At the DFT-r2SCAN level, EuAu2(SO4)4 (space group C2/m) shows a principal EFG component V_zz at the S site of 3.14 ×10²¹ V/m², an electric field gradient asymmetry η at the sulfur nucleus of 0.93, an absolute value of eQV_zz/h at the sulfur nucleus of 5.28 MHz and a highest nuclear quadrupole resonance frequency of sulfur of 3.00 MHz.
At the DFT-r2SCAN level, Ti6MnSn2 (space group P-62m) shows a principal EFG component V_zz at the Mn site of 7.82 ×10²¹ V/m², an electric field gradient asymmetry η at the manganese nucleus of 0.03, an absolute value of eQV_zz/h at the manganese nucleus of 62.4 MHz, a highest nuclear quadrupole resonance frequency of manganese of 18.7 MHz, a principal EFG component V_zz at the Sn site of 19.1 ×10²¹ V/m² and an electric field gradient asymmetry η at the tin nucleus of 0.02.
At the r2SCAN+rVV10 level, Nb2NiSe4S2 (space group C2/m, no. 12) shows a principal EFG component V_zz at the Ni site of -8.51 ×10²¹ V/m², an electric field gradient asymmetry η at the nickel nucleus of 0.29, an absolute value of eQV_zz/h at the nickel nucleus of 33.4 MHz, a highest nuclear quadrupole resonance frequency of nickel of 16.9 MHz, a principal EFG component V_zz at the Nb site of 4.20 ×10²¹ V/m² and an electric field gradient asymmetry η at the niobium nucleus of 0.65.
According to r2SCAN+rVV10, C10H20Cl2N2O2Si2 (space group P2_1/c, no. 14) has a principal EFG component V_zz at the O site of 10.8 ×10²¹ V/m², an electric field gradient asymmetry η at the oxygen nucleus of 0.73, an absolute value of eQV_zz/h at the oxygen nucleus of 6.70 MHz, a highest nuclear quadrupole resonance frequency of oxygen of 1.85 MHz, a principal EFG component V_zz at the Cl site of 12.2 ×10²¹ V/m² and an electric field gradient asymmetry η at the chlorine nucleus of 0.08.
According to r2SCAN+rVV10, tellurium dioxide (TeO2) (space group Pnma, no. 62) has a principal EFG component V_zz at the Te site of -62.1 ×10²¹ V/m² and an electric field gradient asymmetry η at the tellurium nucleus of 0.33.
At the DFT-r2SCAN level, Zr3NiRu2Ga3 (space group P-62m, no. 189) shows a principal EFG component V_zz at the Zr site of 4.78 ×10²¹ V/m², an electric field gradient asymmetry η at the zirconium nucleus of 0.40, an absolute value of eQV_zz/h at the zirconium nucleus of 20.3 MHz, a highest nuclear quadrupole resonance frequency of zirconium of 5.92 MHz, a principal EFG component V_zz at the Ni site of 3.95 ×10²¹ V/m² and an electric field gradient asymmetry η at the nickel nucleus of 0.00.
According to DFT-r2SCAN, Zr3Ir2AuZn3 (space group P-62m) has a principal EFG component V_zz at the Zr site of 5.86 ×10²¹ V/m², an electric field gradient asymmetry η at the zirconium nucleus of 0.41, an absolute value of eQV_zz/h at the zirconium nucleus of 24.9 MHz, a highest nuclear quadrupole resonance frequency of zirconium of 7.26 MHz, a principal EFG component V_zz at the Zn site of 3.33 ×10²¹ V/m² and an electric field gradient asymmetry η at the zinc nucleus of 0.59.
At the DFT-r2SCAN level, YRhCu4 (space group F-43m, no. 216) shows a principal EFG component V_zz at the Y site of 0.00 ×10²¹ V/m², a principal EFG component V_zz at the Rh site of 0.00 ×10²¹ V/m², a principal EFG component V_zz at the Cu site of -1.61 ×10²¹ V/m², an electric field gradient asymmetry η at the copper nucleus of 0.00, an absolute value of eQV_zz/h at the copper nucleus of 8.55 MHz and a highest nuclear quadrupole resonance frequency of copper of 4.27 MHz.